Within r2SCAN with HSE06 band edges, Ta vacancy in beta-TaON in P21/c (in the growth that favours it most) is found to have a defect formation energy E^f for a mid-gap Fermi level of 8.56 eV. Within r2SCAN shifted to the HSE06 gap, Li2AgSiF8 in Cmmm is found to have a computed absorption onset energy minus bandgap of 0.03 eV, a direct absorption onset at α = 10 μm⁻¹ of 3.08 eV, an optical absorption coefficient for vertical transitions at a wavelength of 589 nm of 0.00 per μm and an ideal solar cell efficiency for a 0.5 μm thick absorber with direct absorption only of 2.0 %. TaNbOs<sub>6</sub>Ir<sub>2</sub> in #5 was studied in r2SCAN, where its B<sub>0</sub> equals 358 GPa. Within rVV10, Y<sub>5</sub>Si<sub>3</sub> in #193 is found to have a formation enthalpy of -0.66 eV atom⁻¹.